With DFT (r2SCAN), we obtain for AlTaO₄ (I4₁md) a conventional cell volume of 247.4 Å³ and a number of atoms in the cell of 24. Calculations on Sn4SSeTe2 (R3m) with HSE03 yield a conventional cell volume (hexagonal axes) of 701.9 Å³ and a number of atoms in the cell of 24. Calculations on ZnWN₂ (P6₃/mmc) with DFT (r2SCAN) yield a conventional cell volume (8 atoms) of 78.64 Å³. With MACE-MPA-0 (machine-learned potential), we obtain for rock-salt YAs a conventional cell volume of 199.6 Å³ and a number of formula units Z of 4. With r²SCAN+D3(BJ), we obtain for LuGaAl₂O₆ (R3m) a conventional cell volume (hexagonal axes) of 312.4 Å³ and a number of formula units Z of 3. With DFT (r2SCAN), we obtain for BaWO4 (I41/amd) a conventional cell volume (24 atoms) of 462.8 Å³ and a volume per atom of 19.28 Å³. Calculations on TaNb₃N₄ (Pmm2) with PET-MAD-S 1.6 (machine-learned potential) yield a conventional cell volume of 85.37 Å³, a number of formula units Z of 1 and a volume per atom of 10.67 Å³. Calculations on K2NiF4-type Ba₂SnO₄ with r²SCANh yield a conventional cell volume of 228.5 Å³ and a number of atoms in the cell of 14. With DFT (r2SCAN), we obtain for Ga4AsP3 (P-43m) a conventional cell volume (8 atoms) of 166.8 Å³. Calculations on ZrS₂ (R3̄m) with r²SCAN+D3(BJ) yield a conventional cell volume (hexagonal axes, Z = 9) of 618.9 Å³. With r²SCAN+U, we obtain for Li₂Y₂MoO₅ (C2/c) a conventional cell volume (40 atoms) of 520.4 Å³. Calculations on LaAu₂Ge (P6₃/mmc) with DFT (r2SCAN) yield a conventional cell volume of 181.0 Å³, a number of atoms in the cell of 8 and a volume per atom of 22.63 Å³.